TASK run on Lu3PBi2 [P-3m1, #164], (0001)-plane biaxial strain: -1.5% finished: density of states N(E) averaged over approximately EF ± 0.2 eV = 0.159 states/eV per atom
r2SCAN meta-GGA run on Li2NiH5 [Cmcm, #63] finished: total magnetic moment per atom = 0.00 μ_B/atom
r2SCAN+rVV10 shifted to the HSE06 gap run on C14H12Cl2N2O [P-1, #2] finished: static refractive index n(0) = 1.88, ion-clamped dielectric constant = 3.53, 589 nm refractive index = 1.98, Δn (long-wavelength limit) = 0.417, birefringence value (Δn) at λ = 589 nm = 0.528, Vd = 10
r2SCAN + spin-orbit coupling run on BaLaCuTeSe2 [Cmcm, #63] (remark: The undoped crystal's own electrons and holes change the coefficient by 10 μV/K or more up to 10¹⁸ per cm³ at 900 K, and the second set's often at heavier doping and lower temperature too. Those values hang on the gap, and on giving electrons and holes the same relaxation time. r2SCAN usually makes a gap too narrow. HSE06 gives these bands a gap of 1.56 eV) finished: intrinsic S at T = 600 K (DOS scattering model) = -517 μV/K, intrinsic S at T = 900 K (DOS scattering model) = -482 μV/K